## AlFe₂O₄ spinel in Fd3̄m
DFT (r2SCAN) results
shortest Al–O distance: 1.79 Å
shortest Fe–O distance: 2.07 Å

## hexagonal intermetallic BaGa₃ in P6₃/mmc
DFT (r2SCAN) results
minimum Ga–Ga interatomic distance: 2.76 Å
shortest Ba–Ga distance: 3.45 Å

## cubic intermetallic CaCu₄Zn in F4̄3m
DFT (r2SCAN) results
minimum Cu–Cu interatomic distance: 2.47 Å
shortest Cu–Zn distance: 2.92 Å
shortest Ca–Cu distance: 2.93 Å

## tetragonal intermetallic La₃FeSn in P4mm
DFT (r2SCAN) results
shortest La–Fe distance: 2.26 Å
shortest La–Sn distance: 3.68 Å

## monoclinic C₇H₄Cl₅FOTi in P2₁/c
r2SCAN+rVV10 results
shortest H–C distance: 1.08 Å
shortest C–O distance: 1.22 Å
shortest C–F distance: 1.33 Å
minimum C–C interatomic distance: 1.38 Å
shortest C–Cl distance: 1.74 Å
shortest Ti–O distance: 2.10 Å

## trigonal calcium silver chromium chloride CaAgCrCl₆ in P3̄1c
r2SCAN+U results
shortest Cr–Cl distance: 2.38 Å
shortest Ca–Cl distance: 2.72 Å
shortest Ag–Cl distance: 2.77 Å

## monoclinic intermetallic V₂Ru₃Ir₃ in Pm
DFT (r2SCAN) results
shortest V–Ru distance: 2.63 Å
shortest V–Ir distance: 2.64 Å

## ZrTi5Al3 in P63/mcm
DFT (r2SCAN) results
shortest Ti–Al distance: 2.60 Å
minimum Ti–Ti interatomic distance: 2.82 Å
minimum Zr–Zr interatomic distance: 2.82 Å

## monoclinic bismuth copper oxide BiCuO₂ in C2/m
DFT (r2SCAN) results
shortest Cu–O distance: 1.80 Å
shortest Bi–O distance: 2.16 Å

## monoclinic intermetallic FeNiPd₄ in C2/m
DFT (r2SCAN) results
shortest Ni–Pd distance: 2.57 Å
shortest Fe–Pd distance: 2.58 Å

## cubic Ra₂PtCmO₆ in Fm3̄m
DFT (r2SCAN) results
shortest Pt–O distance: 2.01 Å
closest curium–oxygen separation: 2.26 Å
shortest Ra–O distance: 3.02 Å

## trigonal rubidium tin chloride Rb₆Sn₃Cl₁₄ in P3
r2SCAN+rVV10 results
shortest Sn–Cl distance: 2.46 Å
shortest Rb–Cl distance: 3.07 Å

## monoclinic strontium scandium uranium oxide Sr₂ScUO₆ in P2₁/c
r2SCAN+U results
shortest Sc–O distance: 2.12 Å
shortest U–O distance: 2.15 Å
shortest Sr–O distance: 2.52 Å

## ReGa3 in P42/mnm
DFT (r2SCAN) results
shortest Re–Ga distance: 2.49 Å

## orthorhombic cesium silver platinum oxide Cs₂AgPtO₄ in Amm2
DFT (r2SCAN) results
shortest Ag–O distance: 1.99 Å
shortest Pt–O distance: 1.99 Å
shortest Cs–O distance: 2.98 Å

## La6PdGa2 in P-62m
DFT (r2SCAN) results
shortest La–Pd distance: 3.09 Å
shortest La–Ga distance: 3.12 Å

## monoclinic rubidium yttrium uranium sulfide Rb₃Y₂US₆ in C2/m
r2SCAN+rVV10 results
shortest Y–S distance: 2.77 Å
shortest U–S distance: 2.83 Å
shortest Rb–S distance: 3.28 Å

## cubic intermetallic MgTiRhGa in F4̄3m
DFT (r2SCAN) results
shortest Mg–Ga distance: 2.69 Å
shortest Mg–Ti distance: 2.69 Å
shortest Ti–Rh distance: 2.69 Å

## monoclinic intermetallic Sr₂Pd₂Cu in C2/c
DFT (r2SCAN) results
shortest Pd–Cu distance: 2.61 Å
shortest Sr–Pd distance: 3.09 Å

## rhombohedral intermetallic Sc₃Cu₂Al₇ in R3̄m
DFT (r2SCAN) results
shortest Cu–Al distance: 2.49 Å
minimum Al–Al interatomic distance: 2.61 Å
shortest Sc–Cu distance: 3.07 Å
shortest Sc–Al distance: 3.08 Å

## monoclinic lithium tin chloride Li₂Sn₅Cl₁₂ in C2/m
r2SCAN+rVV10 results
shortest Li–Cl distance: 2.39 Å
shortest Sn–Cl distance: 2.63 Å

## C3H9N9O2 in P21
r2SCAN+rVV10 results
shortest H–N distance: 1.01 Å
shortest C–H distance: 1.09 Å
shortest O–N distance: 1.25 Å
minimum N–N interatomic distance: 1.30 Å
shortest C–N distance: 1.32 Å

## cubic intermetallic TiRhIrZn in F4̄3m
DFT (r2SCAN) results
shortest Rh–Zn distance: 2.63 Å
shortest Ti–Ir distance: 2.63 Å
shortest Ti–Rh distance: 2.63 Å

## rhombohedral MgC₂S₂O₆F₆ in R3̄
r2SCAN+rVV10 results
shortest C–F distance: 1.33 Å
shortest S–O distance: 1.45 Å
shortest Mg–O distance: 2.05 Å

## 1T-NbTe₂
r2SCAN+rVV10 results
shortest Nb–Te distance: 2.80 Å

## rhombohedral intermetallic Ag₅Zn in R3̄c
DFT (r2SCAN) results
minimum Ag–Ag interatomic distance: 2.85 Å
shortest Ag–Zn distance: 2.87 Å

## monoclinic C₈H₁₆CuF₆N₄O₄ in C2/c
r2SCAN+rVV10 results
shortest N–H distance: 1.02 Å
shortest H–C distance: 1.09 Å
shortest C–O distance: 1.24 Å
shortest C–F distance: 1.34 Å
shortest N–Cu distance: 1.99 Å

## hexagonal Pd₆Ge₂Sb in P6̄2m
DFT (r2SCAN) results
shortest Pd–Ge distance: 2.48 Å
shortest Pd–Sb distance: 2.68 Å

## In2Rh3O8 in C2/m
DFT (r2SCAN) results
shortest Rh–O distance: 1.99 Å
shortest In–O distance: 2.11 Å

## monoclinic LiKGeCl₄ in P2₁/m
r2SCAN+rVV10 results
shortest Li–Cl distance: 2.25 Å
shortest Ge–Cl distance: 2.32 Å
shortest K–Cl distance: 3.21 Å

## monoclinic Cs₂OHAt in P2₁/m
r2SCAN+rVV10 results
shortest O–H distance: 0.97 Å
shortest Cs–O distance: 2.83 Å
shortest H–At distance: 3.51 Å

## Ba8Ga2Ge in C2/m
DFT (r2SCAN) results
shortest Ba–Ga distance: 3.34 Å
shortest Ba–Ge distance: 3.48 Å